Computed values

BEEF-vdW run on Ag2HgSnSe2S2 (C2) finished: unit cell volume = 448.8 Å³, number of formula units Z = 2
r2SCAN run on Sc₃Ta₂Pb₂B₈ (Pmmm) finished: unit-cell volume (15 atoms) = 195.0 Å³, volume per atom = 13.00 Å³
r2SCAN run on Cu₂MgO₄ (Fd-3m) finished: unit cell volume (56 atoms) = 570.6 Å³, volume per atom = 10.19 Å³
r2SCAN run on TiFeCo₄ (F-43m) (remark: doubtful) finished: unit cell volume = 287.3 Å³, number of formula units Z = 4
PBE run on LiMgP (P4/nmm) finished: unit-cell volume (Z = 2) = 113.5 Å³
PBE run on CdZnO2 (P-6m2) finished: volume of the conventional unit cell = 56.38 Å³, number of formula units Z = 1
PBEsol run on Zr₂MnIr₂NiAl₂ (P-4m2) finished: cell volume (8 atoms) = 118.0 Å³
r2SCAN run on Th₂PON (P3m1) finished: volume of the unit cell (Z = 1) = 96.75 Å³, volume per atom = 19.35 Å³
r2SCAN run on La₂Hf₂Ta₂N₅ (P-3m1) finished: unit-cell volume = 153.9 Å³, number of formula units Z = 1
r²SCAN+rVV10 run on Nb₂O₂BrF₅ (P1) finished: unit cell volume = 162.2 Å³, number of atoms in the cell = 10
PET-MAD-S 1.6 (machine-learned potential) run on B₃AlP₃Sb (Amm2) finished: conventional cell volume (Z = 2) = 242.7 Å³
r²SCAN+rVV10 run on orthorhombic lanthanum dititanate (Cmc2₁) finished: cell volume (Z = 4) = 551.3 Å³, volume per atom = 12.53 Å³